* Ca₄PtAu₂ (R3̄m, rhombohedral): r2SCAN meta-GGA bulk resistivity times mean free path along the axis where the product is largest 23.0 ×10⁻¹⁶ Ω m²
* PtSiSb (Pbca), Te on Sb's site, in the growth that favours it most: r2SCAN with HSE06 band edges formation energy at the VBM for charge state +1 0.11 eV, formation energy at the VBM for charge state 0 0.48 eV
* Ru₇In₃ (C2/m, monoclinic): DFT (PBEsol) (remark: without LO-TO splitting) ω_max(Γ) 245 cm⁻¹
* HoTe (100) (Fm3̄m)/BaZrO₃ (100) (Pm3̄m) stack, lattice match 2: r2SCAN+rVV10 (remark: this method failed a lab check: work of separation) work of separation 0.577 J/m^2
* RuIrS₄ (P2₁/c, monoclinic): r2SCAN meta-GGA formation energy -0.54 eV per atom
* amorphous Al2SiO5, Cu on Al's site, mean over sites: r2SCAN meta-GGA (remark: the same calculation in HSE06 failed its lab check; a learned potential made the glass) E(+/0) - E_VBM -0.16 eV, E(0/−) - E_VBM 0.94 eV, E(−/2−) - E_VBM 3.32 eV
* BaTeSe2 (Pm): HSE06 hybrid DFT calculated VBM–CBM gap 0.00 eV
* Ba₂FeInO₅ (Imma, orthorhombic): r2SCAN+U vibrational free energy F_vib at T = 50 K 50 meV atom⁻¹, vibrational free energy F_vib at T = 100 K 47 meV atom⁻¹, vibrational free energy F_vib at T = 200 K 33 meV atom⁻¹, vibrational free energy F_vib at T = 298 K 10 meV atom⁻¹, vibrational free energy F_vib at T = 600 K -101 meV atom⁻¹, vibrational free energy F_vib at T = 1000 K -304 meV atom⁻¹